{"compound": "LiGaSi2O6", "space_group": "C2/c", "system": "(110) surface, ending in O over GaO", "method": "DFT (r2SCAN)", "offset of occupied surface levels above the VB edge [eV]": 0.47, "unoccupied surface-state position below the conduction band edge [eV]": 0.16, "tensile surface stress τ averaged over in-plane directions [N/m]": 2.7}
{"compound": "monoclinic zirconia(0 0 1)", "space_group": "P21/c", "system": "O-terminated, with O and Zr beneath", "method": "DFT (r2SCAN)", "offset of occupied surface levels above the VB edge [eV]": 0.22, "tensile surface stress τ averaged over in-plane directions [N/m]": 3.0}
{"compound": "BaGe2O5", "space_group": "Cmce", "system": "(133) surface, ending in 2 O (out of Ba2O10) over Ba2O8 (out of Ba2O10) and 4 Ge", "method": "DFT (r2SCAN)", "offset of occupied surface levels above the VB edge [eV]": 0.39, "tensile surface stress τ averaged over in-plane directions [N/m]": 1.0}
{"compound": "Ca2MgMoO6", "space_group": "P21/c", "system": "(10-1) surface, ending in O over O and O", "method": "DFT (r2SCAN)", "offset of occupied surface levels above the VB edge [eV]": 1.34, "tensile surface stress τ averaged over in-plane directions [N/m]": 2.0}
{"compound": "SrZnV2O7", "space_group": "P21/c", "system": "(10-2) surface, ending in O over O and O", "method": "DFT (r2SCAN)", "offset of occupied surface levels above the VB edge [eV]": 0.11, "tensile surface stress τ averaged over in-plane directions [N/m]": 1.0}
{"compound": "BaRuO4(0 0 1)", "space_group": "P21/c", "system": "terminated by half a layer of O, with Ba beneath", "method": "DFT (r2SCAN)", "offset of occupied surface levels above the VB edge [eV]": 0.50, "unoccupied surface-state position below the conduction band edge [eV]": 0.11, "tensile surface stress τ averaged over in-plane directions [N/m]": 0.5}
{"compound": "orthorhombic magnesium silicon nitride(0 1 0)", "system": "N-terminated, with MgSi beneath", "method": "DFT (r2SCAN)", "offset of occupied surface levels above the VB edge [eV]": 0.19, "unoccupied surface-state position below the conduction band edge [eV]": 0.97, "tensile surface stress τ averaged over in-plane directions [N/m]": -0.4}
{"compound": "Cs2HgI4", "space_group": "P21/m", "system": "(001) surface, ending in Cs over I", "method": "r²SCAN+rVV10", "offset of occupied surface levels above the VB edge [eV]": 0.12, "tensile surface stress τ averaged over in-plane directions [N/m]": 0.1}
{"compound": "KSmP4O12(0 1 0)", "space_group": "C2/c", "system": "terminated by 2 O, with 2 O beneath", "method": "DFT (r2SCAN)", "remark": "4f levels left out", "offset of occupied surface levels above the VB edge [eV]": 0.23, "unoccupied surface-state position below the conduction band edge [eV]": 0.32, "tensile surface stress τ averaged over in-plane directions [N/m]": 0.8}
{"compound": "LiGeTaO5(0 0 1)", "space_group": "C2/c", "system": "terminated by half a layer of LiGeO, with O beneath", "method": "DFT (r2SCAN)", "offset of occupied surface levels above the VB edge [eV]": 0.41, "tensile surface stress τ averaged over in-plane directions [N/m]": 0.3}
{"compound": "CuCdF4(1 1 2)", "space_group": "I4/mcm", "system": "F-terminated, with 2 F beneath", "method": "DFT (r2SCAN)", "offset of occupied surface levels above the VB edge [eV]": 0.13, "unoccupied surface-state position below the conduction band edge [eV]": 1.03, "tensile surface stress τ averaged over in-plane directions [N/m]": 2.0}
{"compound": "CoCrO4 (cobalt chromate)", "space_group": "Cmcm", "system": "(1 1 0)-oriented surface, O-terminated, with Cr and 2 O beneath", "method": "r²SCAN+U", "offset of occupied surface levels above the VB edge [eV]": 0.26, "tensile surface stress τ averaged over in-plane directions [N/m]": 0.4}